With r2SCANh, we obtain for InGeTe in R3̄m, rhombohedral a magnetic moment of 0.00 μB per formula unit.
Calculations on FeKAs₂O₇ in P1̄, triclinic with r2SCAN+rVV10 yield a net magnetic moment of 0.00 μB per formula unit.
Calculations on the Sc-Ni-Zn compound ScNiZn in Cmcm, orthorhombic with DFT-r2SCAN yield a total magnetic moment of 0.00 μB per formula unit.
Calculations on KBiO3 in P-31c with DFT-r2SCAN yield a total spin moment of 0.00 μB/formula unit.
With DFT-r2SCAN, we obtain for the Yb-Cu compound YbCu₂ in Imma, orthorhombic a net magnetic moment of 0.00 μB per formula unit.
Calculations on Cu2MnI4 in Fmm2 with DFT-PBEsol yield a magnetic moment of 0.00 μB/formula unit.
Calculations on the cesium yttrium zinc telluride CsYZnTe₃ in Cmcm, orthorhombic with r2SCAN+rVV10 yield a magnetic moment per formula unit of 0.00 μB.
Calculations on the actinium gallium oxide AcGaO₃ in R3̄c, rhombohedral with DFT-HSE06 yield a total spin moment of 0.00 μB/formula unit.
With r2SCAN+rVV10, we obtain for Sc₄PdCdNa₈O₁₂ in P1̄, triclinic a total magnetic moment of 0.00 μB/formula unit.
Calculations on tetragonal molybdenum(IV) oxide with PW91 yield a magnetic moment per formula unit of 1.90 μB.
Calculations on the Mn-Rh-In compound MnRh₅In₄ in P4/mmm, tetragonal with DFT-HSE06 yield a magnetic moment per formula unit of 4.89 μB.
With r2SCAN+rVV10, we obtain for Bi2Sn2Te5 in P-3m1 a total spin moment of 0.00 μB/formula unit.
Calculations on the iron gallium boride Fe₆Ga₂B in P6̄2m, hexagonal with DFT-r2SCAN yield a magnetic moment of 15.01 μB/formula unit.
With DFT-r2SCAN, we obtain for the Ni-In-Sn compound NiInSn in F4̄3m, cubic a magnetic moment of 0.00 μB per formula unit.
With DFT-PBE, we obtain for the palladium nickel antimonide Pd₃Ni₂Sb₂ in Ibam, orthorhombic a total magnetic moment per formula unit of 0.00 μB.
With r2SCAN+rVV10, we obtain for TiTeI in C2/m, monoclinic (remark: the magnetic order is undecided) a total magnetic moment of 1.00 μB per formula unit.
Calculations on BiFeO₃ (bismuth iron oxide) in R3c, rhombohedral with DFT-r2SCAN (remark: not the ground state) yield a total spin moment per formula unit of 4.73 μB.
With r2SCAN+rVV10, we obtain for Zn₂GeO₄ (zinc orthogermanate) in R3̄, rhombohedral a magnetic moment of 0.00 μB/formula unit.
Calculations on TaWPt2 in I-4m2 with DFT-r2SCAN (remark: the magnetic order is undecided) yield a net magnetic moment of 2.07 μB per formula unit.
With rev-vdW-DF2, we obtain for IrBaSiO₆ in P312, trigonal (remark: another spin order may be lower) a net magnetic moment of 1.54 μB/formula unit.
With r2SCAN+U, we obtain for TiSbO₂ in Cmc2₁, orthorhombic a net magnetic moment of 0.00 μB/formula unit.
Calculations on the cesium rubidium iron oxide CsRb₃Fe₂O₅ in C2/c, monoclinic with PBE+U yield a total magnetic moment per formula unit of 0.00 μB.
Calculations on the Mn-Pt compound MnPt₂ in Immm, orthorhombic with optB86b-vdW (remark: not the ground state) yield a total spin moment of 3.62 μB/formula unit.
Calculations on Fe2BC3 in Fmm2 with DFT-PBEsol (remark: another spin order may be lower) yield a net magnetic moment of 3.98 μB/formula unit.
With DFT-r2SCAN, we obtain for the lithium zinc scandium sulfide Li₅Zn₆Sc₃S₁₃ in P3m1, trigonal a net magnetic moment of 0.00 μB/formula unit.
Calculations on Ba3ZnMo2O9 in C2 with r2SCAN+U yield a net magnetic moment of 0.00 μB per formula unit.
With r2SCAN+rVV10, we obtain for Cd₄S₃Br₂ in I4̄m2, tetragonal a magnetic moment per formula unit of 0.00 μB.
Calculations on the Co-Ni-Ga compound Co₂NiGa in P4/mmm, tetragonal with r2SCAN+SOC (remark: other calculations of this phase find no net moment) yield a net moment per formula unit of 3.25 μB.
With r2SCAN+rVV10, we obtain for the potassium indium selenide K₅InSe₄ in Pbca, orthorhombic a total magnetic moment of 0.00 μB/formula unit.
Calculations on the manganese vanadium indium boride Mn₃VIn₂B₄ in Cm, monoclinic with DFT-PBEsol (remark: another spin order may be lower) yield a total spin moment of 1.66 μB/formula unit.
With r2SCAN+rVV10, we obtain for SiB₂O₅ in P2₁, monoclinic a magnetic moment of 0.00 μB/formula unit.
With DFT-r2SCAN, we obtain for the platinum iridium oxide PtIr₂O₆ in P2/m, monoclinic (remark: the magnetic order is undecided) a magnetic moment per formula unit of 0.00 μB.